According to MACE-MPA-0 (machine-learned potential), InAl4P5 (Imm2) has a volume of the conventional unit cell of 435.6 Å³ and a number of formula units Z of 2.
According to LDA, monoclinic AgZn2AlS3O (Cm, #8) has a volume of the conventional unit cell (16 atoms) of 275.5 Å³.